{"compound": "LiMgCd6", "space_group": "P-6m2", "method": "r²SCAN", "Cd 4d electron count per atom (filled states)": 10, "centroid of the occupied Cd 4d PDOS (EF = 0) [eV]": -9.45}
{"compound": "ZrFeSi2", "space_group": "Pnma", "method": "r²SCAN", "zz component of the Zr electric-field-gradient tensor in its principal axis system [×10²¹ V/m²]": -6.35, "asymmetry parameter η of the Zr EFG tensor": 0.14, "Zr quadrupolar coupling constant CQ (absolute value) [MHz]": 27.0, "highest zero-field quadrupole resonance frequency of the Zr nuclei [MHz]": 8.07, "zz component of the Fe electric-field-gradient tensor in its principal axis system [×10²¹ V/m²]": 2.71, "asymmetry parameter η of the Fe EFG tensor": 0.82}
{"compound": "V2MoRh", "space_group": "Cmcm", "method": "r²SCAN", "magnetic polarization J [T]": 0.20, "P(EF) [%]": 61}
{"compound": "EuMg(CO3)2", "space_group": "R-3", "method": "r²SCAN", "valence band edge splitting ΔEv between spin channels [eV]": 4.52, "opposite-spin conduction band edge above the CBM [eV]": 0.14}
{"compound": "FeMoVTa", "space_group": "F4̄3m, No. 216", "method": "r²SCAN", "magnitude of the Ta spin magnetic moment with spin-orbit coupling [Bohr magnetons]": 0.28, "magnitude of the V spin magnetic moment with spin-orbit coupling [Bohr magnetons]": 1.10, "magnitude of the Mo spin magnetic moment with spin-orbit coupling [Bohr magnetons]": 0.34, "magnitude of the Fe spin magnetic moment with spin-orbit coupling [Bohr magnetons]": 2.24, "net spin magnetic moment including spin–orbit interaction [μB per formula unit]": 0.73}
{"compound": "In₇Pt₃", "space_group": "Im3̄m, No. 229", "method": "r²SCAN", "average Bader charge of Pt [e]": -1.26, "average Bader charge of In [e]": 0.54}
{"compound": "In₄GeS₄", "space_group": "Pa3̄, No. 205", "method": "r²SCAN", "In 5s electron count per atom (filled states)": 1.0, "occupied In 5s band centre relative to the VBM [eV]": -5.13, "In 5p electron count per atom (filled states)": 1.5, "Ge 4s electron count per atom (filled states)": 1.3, "occupied Ge 4s band centre relative to the VBM [eV]": -7.70, "Ge 4p electron count per atom (filled states)": 3.0}
{"compound": "Ru2Si on c-BN(001)", "method": "r²SCAN", "specific interfacial energy [J m-2]": 4.38}
{"compound": "C5H10ErNO8", "space_group": "P21", "system": "(10-2) surface, ending in H (out of HO) over H, O (out of 3 O), H2N (out of H4NO), half a plane of C, CH, H, H (out of CHO), O (out of HO2), HO (out of HO2), CO (out of CHO), half a plane of C, H2O (out of H4NO), 2 O (out of 3 O), Er, C, O (out of HO) and HO", "method": "r²SCAN+rVV10", "remark": "4f levels left out", "occupied surface-state level above the bulk VBM [eV]": 0.20, "directionally averaged tensile surface stress [N/m]": -0.1}
{"compound": "Rb3K3HgBr8", "space_group": "R-3m", "method": "r²SCAN+rVV10", "atomic volume [A^3/atom]": 38.7}
{"compound": "ZnLa₅Te₄", "space_group": "I4/m, No. 87", "method": "r²SCAN+rVV10", "E_form [eV per atom]": -1.53}
{"compound": "CaSr₃S₂O₂", "space_group": "Cmmm, No. 65", "method": "MACE-MPA-0+D3(BJ) (machine-learned potential)", "remark": "doubtful: the cell and its end members may not have kept one structure", "alloy formation enthalpy from the Cmmm parent compounds Sr₃CaO₄ and Sr₃CaS₄ [meV atom⁻¹]": 246.3}
{"compound": "stillwellite-type SrBPO₅(213̄0) surface", "system": "O (out of SrPO) termination above O, SrP (out of Sr₂BP₂O₂), O (out of 3 O), O (out of BO₂), O (out of SrPO), O, SrBP (out of Sr₂BP₂O₂), BO₂ (out of BO₃), O, 3 O, O, BO (out of BO₂) and SrPO, from the bulk band edges", "method": "HSE06", "E_vac − E_CBM [eV]": 0.71}
{"compound": "Zn₂Co₆CN", "space_group": "P4/mmm, No. 123", "method": "r²SCAN", "mean Co Bader volume [Å3]": 10.6, "mean Zn Bader volume [Å3]": 11.9, "mean C Bader volume [Å3]": 7.8, "mean N Bader volume [Å3]": 7.7}
{"compound": "AuAgP₄", "space_group": "Cmmm, No. 65", "method": "r²SCAN", "partial DOS of Ag 4d states at EF per eV and Ag atom": 0.083, "partial DOS of Au 5d states at EF per eV and Au atom": 0.077, "partial DOS of P 3p states at EF per eV and P atom": 0.23}
{"compound": "PbK₂F₆", "space_group": "P3̄m1, No. 164", "method": "r²SCAN", "atomic volume [A^3/atom]": 15.9}
{"compound": "Cs4SiBr3", "space_group": "P-42m", "method": "HSE06", "calculated minimum direct band gap [eV]": 1.89}
{"compound": "AlInNi₂Pt₂Ti₂", "space_group": "P4̄m2, No. 115", "method": "HSE06", "frequency of the lowest Γ-point optical mode (negative values denote imaginary frequencies) [cm⁻¹]": 51.67}
{"compound": "CuCa₂N₂", "space_group": "I4/mmm, No. 139", "method": "r²SCAN", "L*": 49, "CIELAB a*": -4, "CIE 1976 b* coordinate": -11, "metric chroma C*ab": 12}
{"compound": "PtSnO₄", "space_group": "C2/m, No. 12", "system": "2D sheet, 1L", "method": "HSE06+BSE", "binding energy Eb of the lowest-energy direct exciton [eV]": 1.939, "energy of the first bright exciton [eV]": 2.717}
{"compound": "In3Au2Co2Sb3", "space_group": "P3m1", "method": "PBEsol", "atomic volume [A^3/atom]": 20.5}
{"compound": "TiNaCs₂Cl₆", "system": "(110)-cut slab, approximately 11 Å thick, with I on the outermost Cl sites", "method": "HSE06", "net spin moment [μB/atom]": 0.10}
{"compound": "Cu₅Na₈O₁₀", "space_group": "Cm, No. 8", "method": "r²SCAN", "m*_DOS (electrons) [m_0]": 2.2, "effective density of states for electrons at T = 300 K [per cm³]": 8.2e+19, "CB1–CB2 separation within the CBM spin channel [eV]": 0.17, "hole effective mass mh* [m_0]": 17, "m*_DOS,h [m_0]": 18, "effective density of states for holes at T = 300 K [per cm³]": 2e+21}
{"compound": "C₄H₈GeO₈", "space_group": "P2₁/c, No. 14", "method": "HSE06", "calculated electronic band gap [eV]": 6.87}
{"compound": "ZnSnAs₂ (101) grown on PdF₄ (110)", "method": "r²SCAN+rVV10", "work of separation W_sep [J m-2]": 1.36, "shortest interfacial contact distance [Å]": 1.94, "dipole potential step across the interface [eV]": -3.73}
{"compound": "PdMo₂B₂", "space_group": "Pmmn, No. 59", "method": "r²SCAN", "density ρ [g/cm³]": 9.45, "E_compound − E_competing phases [meV atom⁻¹]": 52, "E_coh [eV per atom]": 5.92, "electronic density of states at the Fermi level N(EF) [per eV per atom]": 0.50}
{"compound": "C10H14O3", "space_group": "P21", "method": "r²SCAN+rVV10", "m*_DOS (electrons) [m_0]": 9.2, "effective density of states for electrons at T = 300 K [per cm³]": 7e+20, "ΔE to next CB [eV]": 0.07, "hole effective mass mh* [m_0]": 15, "m*_DOS,h [m_0]": 9.1, "effective density of states for holes at T = 300 K [per cm³]": 6.9e+20}
{"compound": "Co₂Fe₄Li₅As₆", "space_group": "Cmm2, No. 35", "system": "double counting: fixed, bands: pbesol, kelvin: 600", "method": "PBEsol+DMFT at 600 K with a fixed double counting", "magnetic-ion contribution to the states at the poorer edge of the DMFT gap (0 if there is no gap or a wide band sets it) [%]": 0.00}
{"compound": "La₃S₅", "space_group": "P6₃/mcm, No. 193", "method": "r²SCAN", "abs. cross section per particle volume (small sphere in water, 400–700 nm) [μm²/μm³]": 2.6, "abs. cross section per particle volume (small sphere in water, 700–1350 nm) [μm²/μm³]": 11}
{"compound": "Ti₄GeSi₇", "space_group": "P1̄, No. 2", "method": "r²SCAN", "ħω_p [eV]": 2.95, "√⟨v_F²⟩ [×10⁵ m/s]": 4.54, "bulk resistivity × electron mean free path [×10⁻¹⁶ Ω m²]": 27.0, "lowest free-carrier plasma energy [eV]": 2.06, "Drude plasma energy (maximum over directions) [eV]": 3.37, "ρλ product along the best axis [×10⁻¹⁶ Ω m²]": 21.5}
{"compound": "Hf2Cr2C3", "space_group": "C2/m", "system": "(31-1) surface, ending in Cr over Hf2C3", "method": "r²SCAN", "surface energy σ [J m-2]": 1.92}
{"compound": "amorphous In₀.₅₅Sn₀.₂₈Ga₀.₁₇O₁.₆₄", "method": "r²SCAN with HSE06's shift", "remark": "a learned potential made the glass", "n(633 nm)": 2.103}